{"formula": "bilayer with Ca(OH)2 on top of PtSSe", "xc": "r2SCAN+rVV10", "binding energy [meV/Å²]": 12.6, "spacing [Å]": 2.41, "interface dipole [eV]": -0.222}
{"formula": "bilayer with MoSTe on top of PtTeSe", "xc": "r2SCAN+rVV10", "remark": "unreliable, as it has next to no gap", "binding energy [meV/Å²]": 16.7, "spacing [Å]": 3.63}
{"formula": "TiNBr on arsenene", "xc": "r2SCAN+rVV10", "remark": "unreliable, as it has next to no gap", "binding energy [meV/Å²]": 10.71, "spacing [Å]": 3.612, "interface dipole [eV]": 0.228}
{"formula": "bilayer with In2Se3-oct on top of PtSe2", "xc": "r2SCAN+rVV10", "binding energy [meV/Å²]": 14.01, "spacing [Å]": 3.444, "interface dipole [eV]": 0.097}
{"formula": "bilayer with antimonene on top of SnS2", "xc": "r2SCAN+rVV10", "remark": "unreliable, as it has next to no gap", "binding energy [meV/Å²]": 11.54, "spacing [Å]": 3.61, "interface dipole [eV]": -0.052}
{"formula": "MgPSe3 on BiTeBr", "xc": "r2SCAN+rVV10", "binding energy [meV/Å²]": 10.32, "spacing [Å]": 3.546}
{"formula": "bilayer with SnS2 on top of BiTeBr", "xc": "r2SCAN+rVV10", "binding energy [meV/Å²]": 10.51, "spacing [Å]": 3.417}
{"formula": "bilayer with CaFI on top of MoS2", "xc": "r2SCAN+rVV10", "binding energy [meV/Å²]": 12.8, "spacing [Å]": 3.62, "interface dipole [eV]": -0.0883}
{"formula": "bilayer with PtSeS on top of PtSe2", "xc": "r2SCAN+rVV10", "binding energy [meV/Å²]": 15.22, "spacing [Å]": 3.33, "interface dipole [eV]": 0.155}
{"formula": "bilayer with ZrSSe on top of MoTe2", "xc": "r2SCAN+rVV10", "remark": "unreliable, as it has next to no gap", "binding energy [meV/Å²]": 15.88, "spacing [Å]": 3.621, "interface dipole [eV]": 0.208}
{"formula": "bilayer with W0.5Mo0.5S2 on top of ZrS2", "xc": "r2SCAN+rVV10", "binding energy [meV/Å²]": 15.82, "spacing [Å]": 3.312, "interface dipole [eV]": -0.069}
{"formula": "bilayer with WSSe on top of WSeS", "xc": "r2SCAN+rVV10", "binding energy [meV/Å²]": 17.8, "spacing [Å]": 3.51, "interface dipole [eV]": -0.0506}